## PbSe in P6$_3$/mmc
DFT (PBEsol) results
cell volume: 113.8 Å³
number of formula units Z: 2

## CO$_2$ in Pnma
r²SCAN+rVV10 results
cell volume: 162.3 Å³
number of formula units Z: 4

## Ag8Cu in P-31m
SevenNet-l3i5 (machine-learned potential) results
cell volume (Z = 1): 157.0 Å³

## Cu$_2$SnTe$_3$ in Imm2
r²SCAN+rVV10 results
cell volume (Z = 2): 338.6 Å³

## CdZnS$_2$ in P3m1
PET-MAD-S 1.6 (machine-learned potential) results
cell volume (4 atoms): 89.51 Å³

## HfTiNi$_2$Ge$_2$ in R3m
hybrid DFT (HSE06) results
cell volume (hexagonal axes): 280.3 Å³
number of formula units Z: 3

## Mg2BN2Br in P-6m2
r²SCAN+rVV10 results
cell volume: 94.02 Å³
number of formula units Z: 1

## PbFBr in P2$_1$/m
r²SCAN+rVV10 results
cell volume (Z = 2): 158.9 Å³
volume per atom: 26.49 Å³